Compound & Symmetry & Functional & Result \\
\hline
HfTiIr$_{2}$Zn$_{2}$Ga$_{2}$ & P$\bar{4}$m2, no. 115 & SG4 & cell volume 118.8 Å³; number of atoms in the cell 8 \\
Tm$_{5}$Cr$_{2}$Si$_{2}$ & Cmce, no. 64 & PBE & cell volume (Z = 4) 833.0 Å³ \\
chalcopyrite MgSiN2 & I-42d & PW91 & cell volume (Z = 4) 173.2 Å³; volume per atom 10.82 Å³ \\
LiGdNiPb & F$\bar{4}$3m, no. 216 & r2SCAN & cell volume (16 atoms) 293.4 Å³ \\